Simulation summary

Ag₂CdIBr₃ [No. 1]; DFT-HSE06; calculated band gap 2.85 eV
Fe₃In₂Si₄ [No. 63]; r2SCAN+rVV10; calculated band gap 0.00 eV
Ba₂ZnF₆ [No. 139]; GLLB-SC; calculated band gap 8.53 eV
PbNpO₂(TeO₃)₂ [No. 12]; DFT-HSE06; calculated band gap 3.02 eV
K₂UBr₆ [No. 162]; DFT-HSE06; calculated band gap 3.10 eV
BiF3 [Pnma]; an optimally tuned hybrid with spin-orbit coupling; calculated band gap 6.78 eV
PtP₂O₆ [No. 53]; DFT-HSE06; calculated band gap 4.39 eV
ZnAl2B6 [P6/mmm], on the lattice of MgAl2B6; DFT-r2SCAN; calculated band gap 0.00 eV